With DFT (LDA), we obtain for alpha-carbon monoxide an average volume per atom of 17.0 Å³ per atom.
With DFT-r2SCAN, we obtain for InAl4As4Sb (R3m) a lowest optical phonon frequency at Γ (imaginary shown as negative) of 38.59 1/cm.
With DFT-PBEsol, we obtain for SrGa4O7 (C2/c) a lowest optical phonon frequency at Γ (imaginary shown as negative) of 71.22 1/cm.
Calculations on SrCaHf2O6 (Pmc21) with DFT-r2SCAN yield a shear elastic modulus of 97.9 GPa, a modulus of elasticity in tension of 246 GPa, a Poisson coefficient of 0.25, a D_calc of 7.31 g/cm³, an incompressibility K of 167 GPa and a universal anisotropic index of 0.05.
Calculations on MgAg2Cd (Fm-3m) with DFT-r2SCAN yield a λ at the reflectance dip of 580 nm and a R at the reflectance dip of 43 %.
With DFT-r2SCAN, we obtain for CuBe2GaS4 (I-42m) a compression modulus of 92 GPa.
Calculations on Ca3Fe2W2O12 (Pm) with r²SCAN+U shifted to the HSE06 gap yield a 589 nm refractive index along an indicatrix axis inclined at 43° to a of 2.31, an index of refraction along b at a wavelength of 589 nm of 2.32 and an index of refraction at 589 nm for light polarized 43° from the c-axis of 2.32.
With r²SCAN shifted to the HSE06 gap, we obtain for PtGeSe (P213) a direct optical absorption coefficient α at λ = 589 nm of 41 per μm and an ideal solar cell efficiency η (thickness L = 0.5 μm, direct absorption) of 19.5 %.
With DFT-PBEsol, we obtain for BaAl4Se7 (C2/c) a me* of 0.25 m₀.
Calculations on La2Pd3Ag (Pnma) with DFT-r2SCAN yield a minimum palladium–silver bond distance d_min of 2.77 Å, a Pd–Pd nearest-neighbor distance of 2.88 Å and a minimum lanthanum–palladium bond distance d_min of 2.91 Å.
Calculations on β-sodium manganese pyrophosphate with r²SCAN+U yield a mean Na Bader volume of 9.2 Å3, a mean Mn Bader volume of 10.2 Å3, a mean P Bader volume of 2.9 Å3 and a mean O Bader volume of 16.7 Å3.
With r²SCAN+rVV10, we obtain for the (0001) surface of 3R-Ta2CS2 (R-3m) (ending in S over Ta) a cleavage energy of 25.6 meV/Å² and a scalar surface stress ½ Tr f (positive if tensile) of 0.1 N/m.